CsY(SeO3)2 (Pa-3) / r2SCAN / energy above hull: 0.0 meV/atom / cohesive energy: 4.62 eV/atom / density: 4.55 g/cm³
Cu₃La₈O₁₆ (P1) / r2SCAN / nearest neighbours (Cu–O): 1.80 Å / nearest neighbours (La–O): 2.34 Å
La3Mg7Zn4 (C2/m) / r2SCAN / states at the Fermi level: 0.69 per eV per atom
Sc4HfIr5 (P4/mmm) / r2SCAN / permittivity at 633 nm (ε1): -5.6 / permittivity at 633 nm (ε2): 14
C (Fd-3m), substitutional gallium dopant, optimal growth conditions for forming the defect / r2SCAN with HSE06 band edges (remark: further charges may be stable) / formation energy with Fermi level in mid gap: 7.34 eV
HfSiS/monolayer PtTe₂ contact / r2SCAN+rVV10 / unrelaxed work of separation: 0.332 J/m² / spacing: 3.17 Å / work function of the contact: 4.74 eV / change of vacuum level on adding the sheet: 0.0136 eV
K3PoS2 (P-62m) / r2SCAN+rVV10 / mean Bader charge (K): 0.80 e / mean Bader charge (Po): -0.77 e / mean Bader charge (S): -0.82 e
TmPm₂K₃Te₆ (C2/m) / r2SCAN+rVV10 (remark: 4f levels left out) / energy above hull: 3 meV/atom / density: 5.21 g/cm³ / formation energy with spin-orbit coupling: -1.642 eV/atom